Within DFT (r2SCAN), Sc2Co3Pt (R-3m) is found to have a net magnetic moment of 3.35 μB/formula unit.
Within PBEsol+SOC, Gd3GaC (Pm-3m) (remark: another spin order may be lower) is found to have a net magnetic moment of 21.08 μB/formula unit.
Ag5Zn4Al (R-3m) was studied in DFT (r2SCAN), where its net magnetic moment equals 0.00 μB/formula unit.
LuYOs6B4 (P6/mmm) was studied in DFT (r2SCAN), where its net magnetic moment equals 0.00 μB/formula unit.
Na2PrTe2F (Cmmm) was studied in HSE03 (remark: another spin order may be lower), where its net magnetic moment equals 2.00 μB/formula unit.
Within r2SCAN+rVV10, Nb2W3S2 (I4/mmm) is found to have a net magnetic moment of 0.00 μB/formula unit.
Within optB86b-vdW, Bi2SnO4 (I4/mmm) is found to have a net magnetic moment of 0.00 μB/formula unit.
VNiSi (Pnma) was studied in DFT (r2SCAN), where its net magnetic moment equals 0.00 μB/formula unit.